Task: estimate the r²SCAN result for RhSbO4 (Pnc2).
Answer: splitting of the top two valence bands 0.57 eV

Q: What does r²SCAN with HSE06 band edges give for Cl vacancy in matlockite-type SrClF (P4/nmm)?
A: The number of unpaired electrons in the +1 charge state is 0.00, the number of unpaired electrons in the 0 charge state is 1 and the number of unpaired electrons in the -1 charge state is 0.00.

Task: estimate the r²SCAN result for Sc3Se2S2 (C2/m, No. 12).
Answer: r2SCAN λ⟨ω²⟩ with spin-orbit correction where applied 178 meV² and logarithmically averaged phonon energy ħω_log 21.6 meV

Q: What does GGA-PBEsol give for Cs2Pd3Se4 (Fmmm) (remark: without LO-TO splitting)?
A: The highest Γ-point phonon frequency is 254 1/cm.

Task: estimate the r²SCAN result for YNiGa2Al2 (Cmcm, No. 63).
Answer: unscreened free-electron (Drude) plasma energy 4.44 eV, lowest unscreened intraband plasma energy over electric-field directions 3.11 eV, lowest bulk plasmon energy 14.89 eV, localised surface plasmon Q factor (−ε1/ε2) for 633 nm light 0.06, absorptance averaged over the solar spectrum in the opaque limit 38 % and daylight transmission at 10 nm thickness 18 %

Task: estimate the r²SCANh result for FeIrO4 (I41md, No. 109).
Answer: net magnetization 0.00 μB per atom

Task: estimate the r²SCAN+rVV10 result for R-3c Fe2O3(0001) on Fm-3m K2S(111).
Answer: work of separation (WoS) 1.64 J m-2, minimum atom–atom distance between film and substrate 2.37 Å and interface dipole 3.79 eV

Q: What does WC give for MoCo2Pt (I4/mmm) (at 5 GPa)?
A: The density of states within about 0.4 eV of the Fermi energy is 1.162 states/eV per atom and the highest spin moment of any atom is 0.933 μ_B.

Q: What does r²SCAN give for ZrRh2Al5 (I4/mmm, No. 139)?
A: The mean net atomic charge of Zr from Bader analysis is 0.92 e, the mean net atomic charge of Rh from Bader analysis is -2.68 e and the mean net atomic charge of Al from Bader analysis is 0.89 e.

Q: What does r²SCAN give for CoPd2Se4 (C2/m, No. 12)?
A: The V/N is 18.3 Å3/atom.

Task: estimate the r²SCAN+rVV10 with HSE06 band edges result for a V_Zr center in zirconium disulfide (P63mc, No. 186).
Answer: zero-phonon line for electron capture in charge state -1 0.98 eV, Franck–Condon relaxation energy on electron trapping by the -1 charge state 0.32 eV, ⟨ħω⟩ (e⁻ capture, initial q = -1) 29 meV, lower-bound estimate of the Huang–Rhys parameter S for electron trapping in charge state -1 11.3, classical CC-diagram barrier to nonradiative electron trapping by a defect of charge -1 0.33 eV and emission maximum assuming radiative electron capture by a center of charge -1 0.66 eV

Q: What does GGA-PBEsol give for the (010) surface plane of Pt2Cu13 (P-1, No. 2) (film thickness 10.7 Å)?
A: The electron work function is 4.78 eV.

Q: What does r²SCAN+rVV10 with HSE06 band edges give for a V_Cd center in AgCd2GaSe4 (I-42m, No. 121) (in the growth regime where the defect forms most readily) (remark: further charges may be stable)?
A: The defect formation energy E^f for a mid-gap Fermi level is 1.27 eV.

Q: What does PET-OMat-S (machine-learned potential) give for NaMoCl6 (R-3) (+1% uniaxial strain along [0001])?
A: The lowest optical-branch frequency at the BZ center (negative for an imaginary mode) is 50.33 1/cm.

Q: What does vdW-DF3-opt2 give for AgP2F12 (P-1, No. 2)?
A: The theoretical E_gap is 0.00 eV.

Q: What does r²SCAN give for Ce2US3 (P-3m1, No. 164)?
A: The formation energy relative to the convex hull is 14 meV/atom, the E_coh is 5.85 eV atom⁻¹, the density ρ is 7.22 g/cm³ and the formation energy per atom including spin-orbit coupling is -2.135 eV atom⁻¹.

Task: estimate the r²SCAN+U result for NiGaRhO4 (P4122, No. 91).
Answer: net magnetization 0.00 μB per atom

Task: estimate the r²SCAN+rVV10 result for Ca3MgN2 (C2/m, No. 12).
Answer: Fermi-level DOS projected onto Ca 3d orbitals (per eV per Ca atom) 0.21 and Fermi-level DOS projected onto N 2p orbitals (per eV per N atom) 0.10

Q: What does r²SCAN give for Ca2Pd2Ag (Immm, No. 71)?
A: The Ca-projected ⟨ωph⟩ is 154 1/cm, the Pd-projected ⟨ωph⟩ is 106 1/cm and the Ag-projected ⟨ωph⟩ is 102 1/cm.

Q: What does r²SCAN give for Sc3Ni3Zn (Cmcm, No. 63)?
A: The modulus of elasticity in shear is 37.2 GPa, the Young's modulus of elasticity is 100 GPa, the negative ratio of transverse to axial strain is 0.35, the density ρ is 5.60 g/cm³, the bulk modulus (K) is 112 GPa and the universal anisotropy index A^U is 0.28.

Task: estimate the r²SCAN result for a V_As⁰ center in LaCu4AsP2 (P4/nmm, No. 129) (32-atom cell, chemical potentials of the pure elements).
Answer: E_f 2.11 eV

Task: estimate the HSE result for Cd4S3Se (C2/m).
Answer: theoretical minimum direct band gap 0.839 eV

Q: What does HSE give for SrGa3Al4 (P4/mmm, No. 123)?
A: The density of states within about 0.4 eV of the Fermi energy is 0.224 states/eV per atom.

Q: What does r²SCAN give for Dy4NiGa12 (Im-3m, No. 229)?
A: The Ga 4p orbital occupancy per atom is 2.0 and the EF-referenced center of mass of the occupied Ga 4p partial DOS is -3.49 eV.

Q: What does r²SCAN give for CoRh6Ga5 (Immm, No. 71)?
A: The electric field gradient Vzz at Co is -0.95 ×10²¹ V/m², the Co-site field-gradient asymmetry parameter is 0.45, the magnitude of the Co quadrupole coupling constant is 9.60 MHz and the highest-frequency Co NQR line is 2.01 MHz.

Q: What does r²SCAN give for the (001) surface plane of RhPS (Pca21, No. 29) (P-terminated, with Rh beneath, from the bulk band edges)?
A: The surface electron affinity (EA) is 4.51 eV.

Q: What does r²SCAN+rVV10 give for TiMoBi (Cmcm, No. 63)?
A: The Fermi-level DOS projected onto Ti 3d orbitals (per eV per Ti atom) is 1.68, the Fermi-level DOS projected onto Mo 4d orbitals (per eV per Mo atom) is 0.55, the Fermi-level DOS projected onto Bi 6s orbitals (per eV per Bi atom) is 0.031 and the Fermi-level DOS projected onto Bi 6p orbitals (per eV per Bi atom) is 0.34.

Q: What does HSE03+SOC give for Pb4HgS3Se2 (R3m, No. 160)?
A: The V/N is 27.0 Å3/atom.

Q: What does DFT-LDA give for CdSnSSe (Pmm2, No. 25)?
A: The V/N is 22.4 Å3/atom.

Task: estimate the r²SCAN result for Mg8Ag2Au (C2/m, No. 12).
Answer: C44 38.1 GPa, C66 23.4 GPa, C15 -10.6 GPa and C25 -0.9 GPa

Task: estimate the r²SCAN result for AgSb2F11 (I4/mcm, No. 140).
Answer: F 2p orbital occupancy per atom 5.6 and mean energy of the filled fluorine 2p states measured from the valence band edge -3.73 eV

Task: estimate the r²SCAN with HSE06 band edges result for a Sn_Bi center in Bi10O12(SeO4)3 (C2, No. 5) (4c site at fractional coordinates (0.24, 0.5, 0.82), chemical potentials from the compound's predicted decomposition products).
Answer: energy of formation for net charge -1 with the electron chemical potential at the VBM 3.49 eV